Computed values

orthorhombic Mn₂FeCo (Immm, orthorhombic) | DFT-PBEsol | cell volume V: 85.80 Å³ | number of atoms in the cell: 8
monoclinic Th₂SiO₆ (C2, monoclinic) | r²SCAN+rVV10 | unit cell volume: 241.6 Å³ | number of formula units Z: 2